Computed values

Compound  Symmetry  Functional  Result
C14 CaMg2  -  SevenNet-0 (machine-learned potential)  cell volume 340.6 Å³; number of atoms in the cell 12
Al2LaO6Y  R32  r2SCAN  cell volume (hexagonal axes) 316.4 Å³; number of formula units Z 3
CeCm4N5  R-3m  r2SCAN  cell volume (hexagonal axes, 30 atoms) 480.9 Å³; volume per atom 16.03 Å³
Ga3Ni  P-3m1  r2SCAN  cell volume 63.76 Å³; number of atoms in the cell 4; volume per atom 15.94 Å³